Calculated properties

Within r²SCAN, PdBi [P63/mmc] is found to have a volume of the conventional unit cell of 90.52 Å³ and a number of formula units Z of 2.
Within PET-MAD-S 1.6 (machine-learned potential), monoclinic Sn2TaNbO7 [Cm, #8] is found to have a unit cell volume of 310.6 Å³, a number of atoms in the cell of 22 and a volume per atom of 14.12 Å³.
ZrSiGeC [R3m] was studied in WC, where its unit cell volume (hexagonal axes) equals 222.0 Å³, its number of formula units Z equals 3 and its volume per atom equals 18.50 Å³.
Within PET-MAD-S 1.6 (machine-learned potential), tetragonal MgGeTe2 [P4/mmm, #123] is found to have a volume of the unit cell of 106.4 Å³ and a number of atoms in the cell of 4.
Within r²SCAN, tetragonal PrFe2Si2 [I4/mmm, #139] is found to have a unit cell volume (10 atoms) of 167.5 Å³.
Within PBE, face-centered cubic Rh is found to have a unit cell volume of 56.19 Å³, a number of atoms in the cell of 4 and a volume per atom of 14.05 Å³.
Cr4GeS8 [F-43m] was studied in PET-OMat-S (machine-learned potential), where its cell volume equals 847.0 Å³ and its number of formula units Z equals 4.
monoclinic NbTcS4 [Pm, #6] was studied in HSE06+D3, where its unit-cell volume equals 101.2 Å³, its number of atoms in the cell equals 6 and its volume per atom equals 16.86 Å³.